Q: What does r2SCAN give for Ba2TaN3 (C2/c)?
A: The V(300 K) is 20.51 Å^3/atom, the ρ(300 K) is 6.72 g/cm3, the B_static is 65 GPa, the K(T = 0 K) is 64 GPa, the K(T = 300 K) is 62 GPa and the C_p(300 K) is 125.4 J/(mol K).

Q: What does PBEsol+DMFT give for CrV3P4 (Pm)?
A: The electronic heat capacity coefficient is 12.616 mJ/(mol K²).

Task: estimate the r2SCAN result for Ba2Ag3In4Sn (P-4m2).
Answer: E above hull 40 meV per atom, energy of cohesion 2.96 eV atom⁻¹, density of states at the Fermi energy 0.47 per eV per atom, bare electronic specific heat coefficient γ 11.0 mJ/(mol K²), ρ 7.08 g/cm3 and ΔH_f (incl. SOC) -0.409 eV atom⁻¹

Task: estimate the r2SCAN result for Ti9Se2 (Pbam).
Answer: E above hull 8 meV per atom, energy of cohesion 4.80 eV atom⁻¹, density of states at the Fermi energy 0.79 per eV per atom, bare electronic specific heat coefficient γ 20.6 mJ/(mol K²) and ρ 5.33 g/cm3

Task: estimate the r2SCAN result for Y3Mg3IrCuZn (P-6).
Answer: E above hull 0.0 meV per atom, energy of cohesion 3.76 eV atom⁻¹, density of states at the Fermi energy 0.88 per eV per atom, bare electronic specific heat coefficient γ 18.72 mJ/(mol K²), ρ 5.65 g/cm3 and ΔH_f (incl. SOC) -0.426 eV atom⁻¹

Task: estimate the r2SCAN result for VMo3Rh6 (P21/m).
Answer: E above hull 19 meV per atom, energy of cohesion 5.69 eV atom⁻¹, density of states at the Fermi energy 0.68 per eV per atom, bare electronic specific heat coefficient γ 16.0 mJ/(mol K²) and ρ 11.26 g/cm3

Q: What does PBEsol+DMFT give for TiN (P6_3/mmc)?
A: The electronic heat capacity coefficient is 2.296 mJ/(mol K²).
Measurements on TiN (Fm-3m) find a Sommerfeld coefficient of 2.5 mJ/(mol K²) (low-temperature specific heat).

Q: What does r2SCAN give for LaMgRu (Cmce)?
A: The E above hull is 0.0 meV per atom, the energy of cohesion is 4.22 eV atom⁻¹, the density of states at the Fermi energy is 0.67 per eV per atom, the bare electronic specific heat coefficient γ is 4.71 mJ/(mol K²) and the ρ is 6.07 g/cm3.

Q: What does r2SCAN give for ordered LaNiSb0.5P0.5 (P-6m2)?
A: The E above hull is 77 meV per atom, the energy of cohesion is 4.92 eV atom⁻¹, the density of states at the Fermi energy is 0.45 per eV per atom, the bare electronic specific heat coefficient γ is 3.21 mJ/(mol K²), the ρ is 7.01 g/cm3 and the ΔH_f (incl. SOC) is -1.073 eV atom⁻¹.

Task: estimate the r2SCAN result for Rb3Cu2ZnF9 (P-3m1).
Answer: E above hull 32 meV per atom, energy of cohesion 3.79 eV atom⁻¹, density of states at the Fermi energy 0.10 per eV per atom, bare electronic specific heat coefficient γ 3.6 mJ/(mol K²) and ρ 5.03 g/cm3

Q: What does r2SCAN give for FePd (Pmma)?
A: The E above hull is 44 meV per atom, the energy of cohesion is 4.46 eV atom⁻¹, the density of states at the Fermi energy is 0.62 per eV per atom, the bare electronic specific heat coefficient γ is 2.94 mJ/(mol K²) and the ρ is 9.77 g/cm3.

Q: What does r2SCAN give for Ru2O3F3 (R-3)?
A: The entropy of lattice vibrations at 50 K is 8.0 J/(mol K), the entropy of lattice vibrations at 100 K is 34.4 J/(mol K), the entropy of lattice vibrations at 200 K is 100.0 J/(mol K), the entropy of lattice vibrations at 298 K is 156.0 J/(mol K), the entropy of lattice vibrations at 600 K is 277.6 J/(mol K) and the entropy of lattice vibrations at 1000 K is 374.4 J/(mol K).